Simulation summary

Q: What does HSE06 give for KFeCr<sub>2</sub>O<sub>8</sub> in C2/m?
A: The calculated least direct gap is 3.14 eV.

Task: estimate the HSE06 result for Zn2SnGeAs4 in I-4.
Answer: calculated least direct gap 0.88 eV and calculated band gap with spin-orbit coupling 0.76 eV